Computed values

At the r²SCAN with spin–orbit coupling level, holes in RhAsO4 (I41md) (remark: The undoped crystal's own electrons and holes change the coefficient by 10 μV/K or more up to 10¹⁹ per cm³ at 300 K, up to 10²⁰ at 600 K and up to 10²¹ at 900 K, and the second set's often at heavier doping and lower temperature too. Those values, of which some even have their sign reversed, hang on the gap, and on giving electrons and holes the same relaxation time. r2SCAN usually makes a gap too narrow. HSE06 gives these bands a gap of 1.50 eV) shows a highest power factor over relaxation time (300 K) of 13 ×10¹⁰ W/(m K² s), a highest power factor over relaxation time (600 K) of 21 ×10¹⁰ W/(m K² s) and a highest power factor over relaxation time (900 K) of 18 ×10¹⁰ W/(m K² s).
At the r²SCAN with spin–orbit coupling level, conduction electrons in Li2Si (R-3m, #166) (remark: The undoped crystal's own electrons and holes change the coefficient by 10 μV/K or more up to 10²¹ per cm³ at 300 K, up to 10²¹ at 600 K and up to 10²¹ at 900 K, and the second set's often at heavier doping and lower temperature too. Those values hang on the overlap, and on giving electrons and holes the same relaxation time. r2SCAN can close a real gap. HSE06 gives these bands no gap) shows a highest power factor over relaxation time (300 K) of 0.27 ×10¹⁰ W/(m K² s), a highest power factor over relaxation time (600 K) of 1.0 ×10¹⁰ W/(m K² s) and a highest power factor over relaxation time (900 K) of 2.1 ×10¹⁰ W/(m K² s).
According to HSE06 with spin–orbit coupling, conduction electrons in InHg2AgSe4 (Cm, #8) has a highest power factor over relaxation time (with a coefficient of at least 100 microvolt per K, 600 K) of 2.3 ×10¹⁰ W/(m K² s) and a highest power factor over relaxation time (with a coefficient of at least 100 microvolt per K, 900 K) of 4.6 ×10¹⁰ W/(m K² s).
At the r²SCAN with spin–orbit coupling level, holes in Na2ZrSe3 (C2/m) shows a highest power factor over relaxation time (300 K) of 5.2 ×10¹⁰ W/(m K² s), a highest power factor over relaxation time (600 K) of 18 ×10¹⁰ W/(m K² s) and a highest power factor over relaxation time (900 K) of 30 ×10¹⁰ W/(m K² s).
At the HSE06 with spin–orbit coupling level, conduction electrons in SrGe2O5 (P-1, #2) shows a highest power factor over relaxation time (300 K) of 2.4 ×10¹⁰ W/(m K² s), a highest power factor over relaxation time (600 K) of 6.7 ×10¹⁰ W/(m K² s) and a highest power factor over relaxation time (900 K) of 12 ×10¹⁰ W/(m K² s).
According to HSE06 with spin–orbit coupling, conduction electrons in lanthanum oxide bromide (P4/nmm, #129) has a highest power factor over relaxation time (300 K) of 3.5 ×10¹⁰ W/(m K² s), a highest power factor over relaxation time (600 K) of 9.6 ×10¹⁰ W/(m K² s) and a highest power factor over relaxation time (900 K) of 17 ×10¹⁰ W/(m K² s).
According to HSE06 with spin–orbit coupling, electrons in La3SnO6 (R-3) has a highest power factor over relaxation time (300 K) of 7.6 ×10¹⁰ W/(m K² s), a highest power factor over relaxation time (600 K) of 5.5 ×10¹⁰ W/(m K² s) and a highest power factor over relaxation time (900 K) of 4.2 ×10¹⁰ W/(m K² s).
At the HSE06 with spin–orbit coupling level, holes in Ca3Ga3SbSi2O14 (P321) (remark: The holes are so heavy that they may hop rather than move in bands, which the calculation assumes) shows a highest power factor over relaxation time (300 K) of 11 ×10¹⁰ W/(m K² s), a highest power factor over relaxation time (600 K) of 13 ×10¹⁰ W/(m K² s) and a highest power factor over relaxation time (900 K) of 13 ×10¹⁰ W/(m K² s).
According to r²SCAN with spin–orbit coupling, electrons in Hg3BeSe4 (I-42m) (remark: The undoped crystal's own electrons and holes change the coefficient by 10 μV/K or more up to 10¹⁸ per cm³ at 600 K and up to 10¹⁸ at 900 K, and the second set's often at heavier doping and lower temperature too. Those values hang on the gap, and on giving electrons and holes the same relaxation time. r2SCAN usually makes a gap too narrow. HSE06 gives these bands a gap of 0.71 eV) has a highest power factor over relaxation time (with a coefficient of at least 100 microvolt per K, 900 K) of 4.2 ×10¹⁰ W/(m K² s).
According to HSE06 with spin–orbit coupling, hole-type charge carriers in Zn3CaO4 (Amm2, #38) has a highest power factor over relaxation time (300 K) of 17 ×10¹⁰ W/(m K² s), a highest power factor over relaxation time (600 K) of 42 ×10¹⁰ W/(m K² s) and a highest power factor over relaxation time (900 K) of 56 ×10¹⁰ W/(m K² s).
At the HSE06 with spin–orbit coupling level, conduction electrons in AlCu2BiSe4 (I-42m, #121) shows a highest power factor over relaxation time (300 K) of 4.3 ×10¹⁰ W/(m K² s), a highest power factor over relaxation time (600 K) of 11 ×10¹⁰ W/(m K² s) and a highest power factor over relaxation time (900 K) of 22 ×10¹⁰ W/(m K² s).
According to HSE06 with spin–orbit coupling, holes in wurtzite-stannite Cu2HgGeS4 (Pmn21) has a highest power factor over relaxation time (with a coefficient of at least 100 microvolt per K, 300 K) of 8.8 ×10¹⁰ W/(m K² s).
According to r²SCAN with spin–orbit coupling, holes in Ca2Bi2Se5 (P-3m1) (remark: The undoped crystal's own electrons and holes change the coefficient by 10 μV/K or more up to 10¹⁸ per cm³ at 600 K and up to 10¹⁹ at 900 K, and the second set's often at heavier doping and lower temperature too. Those values, of which some even have their sign reversed, hang on the gap, and on giving electrons and holes the same relaxation time. r2SCAN usually makes a gap too narrow. HSE06 gives these bands a gap of 0.72 eV) has a highest power factor over relaxation time (with a coefficient of at least 100 microvolt per K, 900 K) of 6.5 ×10¹⁰ W/(m K² s).
At the r²SCAN with spin–orbit coupling level, conduction electrons in CdHg2S3 (Cc, #9) (remark: The undoped crystal's own electrons and holes change the coefficient by 10 μV/K or more up to 10¹⁸ per cm³ at 600 K and up to 10¹⁸ at 900 K, and the second set's often at heavier doping and lower temperature too. Those values hang on the gap, and on giving electrons and holes the same relaxation time. r2SCAN usually makes a gap too narrow. HSE06 gives these bands a gap of 0.94 eV) shows a highest power factor over relaxation time (300 K) of 0.84 ×10¹⁰ W/(m K² s), a highest power factor over relaxation time (600 K) of 2.4 ×10¹⁰ W/(m K² s) and a highest power factor over relaxation time (900 K) of 4.7 ×10¹⁰ W/(m K² s).
At the HSE06 with spin–orbit coupling level, hole-type charge carriers in ordered In0.5Al0.5Se (C2/c, #15) shows a highest power factor over relaxation time (300 K) of 5.7 ×10¹⁰ W/(m K² s), a highest power factor over relaxation time (600 K) of 16 ×10¹⁰ W/(m K² s) and a highest power factor over relaxation time (900 K) of 32 ×10¹⁰ W/(m K² s).
According to HSE06 with spin–orbit coupling, electrons in CuHg2AlTe4 (Pmn21) has a highest power factor over relaxation time (with a coefficient of at least 100 microvolt per K, 300 K) of 1.1 ×10¹⁰ W/(m K² s) and a highest power factor over relaxation time (with a coefficient of at least 100 microvolt per K, 600 K) of 3.1 ×10¹⁰ W/(m K² s).